Task: estimate the r²SCAN+rVV10 result for a SiS2 (100)/ZnSnF6 (01-12) junction.
Answer: work per unit area to separate the interface into two free surfaces 0.15 J m⁻², shortest film–substrate distance 2.86 Å and interface dipole -0.59 eV

Task: estimate the r²SCAN+rVV10 result for the AgMg (110)/TiAl-terminated antiperovskite-structured Ti3AlC (001) interface.
Answer: reversible work per unit area to separate the interface into two free surfaces 2.06 J m⁻², adhesion energy Wad (capped at twice the metal's surface energy) 2.06 J m⁻², contact angle 27 ° and interfacial separation 2.39 Å

Task: estimate the r²SCAN+rVV10 result for a Ti3SiC2 (0001)/BaCO3 (100) junction (remark: this method failed a lab check: work of separation).
Answer: work per unit area to separate the interface into two free surfaces 1.57 J m⁻²

Q: What does r²SCAN+rVV10 give for P-421m BaTe3(001) on P-4m2 InGaAs2(001) [zincblende (100)]?
A: The work per unit area to separate the interface into two free surfaces is 0.64 J m⁻², the shortest film–substrate distance is 2.61 Å and the interface dipole is 1.83 eV.

Task: estimate the r²SCAN+rVV10 result for a δ-NbN (100)/WS2 (0001) junction (remark: this method failed a lab check: work of separation).
Answer: work per unit area to separate the interface into two free surfaces 0.714 J m⁻²

Q: What does r²SCAN+rVV10 give for a rhombohedral MoS2 (0001)/ZnO (0001)A junction?
A: The work per unit area to separate the interface into two free surfaces is 0.61 J m⁻², the shortest film–substrate distance is 2.60 Å and the interface dipole is -0.20 eV.

Task: estimate the r²SCAN+rVV10 result for a Zr3Ge (110)/CaZnF4 (001) junction (remark: this method failed a lab check: work of separation).
Answer: work per unit area to separate the interface into two free surfaces 2.19 J m⁻²

Q: What does r²SCAN+rVV10 give for a NbAs2 (001)/MnAs (10-10) junction?
A: The work per unit area to separate the interface into two free surfaces is 1.93 J m⁻², the shortest film–substrate distance is 2.55 Å and the contact potential difference Φ(film) − Φ(substrate) is -0.89 eV.

Task: estimate the r²SCAN+rVV10 result for a Ti2AlN (10-10)/GaSb (110) junction (remark: this method failed a lab check: work of separation).
Answer: work per unit area to separate the interface into two free surfaces 1.11 J m⁻²

Q: What does r²SCAN+rVV10 give for a TiN (100)/Pm (0001) junction?
A: The work per unit area to separate the interface into two free surfaces is 2.07 J m⁻², the shortest film–substrate distance is 2.41 Å and the contact potential difference Φ(film) − Φ(substrate) is -0.48 eV.

Task: estimate the r²SCAN+rVV10 result for Immm V3B4(001) on I4/mcm W2B(211).
Answer: work per unit area to separate the interface into two free surfaces 5.32 J m⁻², shortest film–substrate distance 2.03 Å and contact potential difference Φ(film) − Φ(substrate) -0.535 eV

Task: estimate the r²SCAN+rVV10 result for a NbB2 (0001)/Cu2GeTe3 (101) junction, lattice match 3.
Answer: work per unit area to separate the interface into two free surfaces 2.86 J m⁻², shortest film–substrate distance 2.52 Å and contact potential difference Φ(film) − Φ(substrate) -0.0380 eV

Task: estimate the r²SCAN+rVV10 result for a Cu2CdGeTe4 (001)/BaZrO3 (100) junction.
Answer: work per unit area to separate the interface into two free surfaces 0.82 J m⁻², shortest film–substrate distance 1.93 Å and interface dipole 0.39 eV

Q: What does r²SCAN+rVV10 give for the Mg (0001)/Sr-terminated orthorhombic perovskite-structured SrHfO3 (101) interface (remark: this method failed a lab check: a work of adhesion's change between two substrates)?
A: The reversible work per unit area to separate the interface into two free surfaces is 0.76 J m⁻², the adhesion energy Wad (capped at twice the metal's surface energy) is 0.76 J m⁻² and the contact angle is 81 °.

Task: estimate the r²SCAN+rVV10 result for a FeSi2 (010)/KBrO3 (11-20) junction.
Answer: work per unit area to separate the interface into two free surfaces 3.28 J m⁻², shortest film–substrate distance 1.59 Å and interface dipole -0.00289 eV

Q: What does r²SCAN+rVV10 give for a Ta5N6 (10-12)/CaSb2O6 (10-11) junction (remark: this method failed a lab check: work of separation)?
A: The work per unit area to separate the interface into two free surfaces is 3.04 J m⁻².

Task: estimate the r²SCAN+rVV10 result for an AlP (110)/HfS2 (0001) junction.
Answer: work per unit area to separate the interface into two free surfaces 0.22 J m⁻², shortest film–substrate distance 3.29 Å and interface dipole -0.04 eV

Task: estimate the r²SCAN+rVV10 result for I-43d Bi4Ge3O12(110) on Ia-3 In2O3(110).
Answer: work per unit area to separate the interface into two free surfaces 1.56 J m⁻², shortest film–substrate distance 1.79 Å and interface dipole 0.287 eV

Q: What does r²SCAN+rVV10 give for a Bi2S3 (100)/GaAs (110) junction?
A: The work per unit area to separate the interface into two free surfaces is 0.433 J m⁻², the shortest film–substrate distance is 2.48 Å and the interface dipole is -0.614 eV.

Task: estimate the r²SCAN+rVV10 result for an Al (100)/BiOCl (001) junction (remark: this method failed a lab check: work of separation).
Answer: work per unit area to separate the interface into two free surfaces 0.269 J m⁻²

Task: estimate the r²SCAN+rVV10 result for a VIr3 (111)/ZrRh3 (111) junction.
Answer: work per unit area to separate the interface into two free surfaces 5.79 J m⁻², shortest film–substrate distance 2.61 Å and contact potential difference Φ(film) − Φ(substrate) 0.85 eV

Task: estimate the r²SCAN+rVV10 result for a CaZnF4 (001)/AlGa3N4 (010) [wurtzite (11-20)] junction.
Answer: work per unit area to separate the interface into two free surfaces 2.31 J m⁻², shortest film–substrate distance 1.76 Å and interface dipole 0.271 eV

Task: estimate the r²SCAN+rVV10 result for Fm-3m VN(100) on Fd-3m LaNi2(110).
Answer: work per unit area to separate the interface into two free surfaces 2.52 J m⁻², shortest film–substrate distance 1.84 Å and contact potential difference Φ(film) − Φ(substrate) 0.93 eV

Q: What does r²SCAN+rVV10 give for a ZrSi2 (010)/BAs (110) junction (remark: this method failed a lab check: work of separation)?
A: The work per unit area to separate the interface into two free surfaces is 2.28 J m⁻².

Q: What does r²SCAN+rVV10 give for a Ti2AlN (0001)/InGaP2 (100) [zincblende (110)] junction (remark: this method failed a lab check: work of separation)?
A: The work per unit area to separate the interface into two free surfaces is 3.18 J m⁻².

Q: What does r²SCAN+rVV10 give for a Ca2Si (100)/Ba2SnO4 (001) junction?
A: The work per unit area to separate the interface into two free surfaces is 1.12 J m⁻², the shortest film–substrate distance is 2.18 Å and the interface dipole is 1.73 eV.

Task: estimate the r²SCAN+rVV10 result for P21 HfZrO4(10-2) [ferroelectric hafnia (210)] on Pmc21 AlGaN2(100) [wurtzite (11-20)].
Answer: work per unit area to separate the interface into two free surfaces 2.18 J m⁻², shortest film–substrate distance 1.81 Å and interface dipole -0.37 eV

Task: estimate the r²SCAN+rVV10 result for Ama2 Sr2SnS4(100) on I-42d CuGaS2(110).
Answer: work per unit area to separate the interface into two free surfaces 0.699 J m⁻², shortest film–substrate distance 2.30 Å and interface dipole -1.61 eV

Task: estimate the r²SCAN+rVV10 result for a MgAl2O4 (111)/AlGaN2 (100) [wurtzite (11-20)] junction.
Answer: work per unit area to separate the interface into two free surfaces 2.33 J m⁻², shortest film–substrate distance 1.79 Å and interface dipole -0.888 eV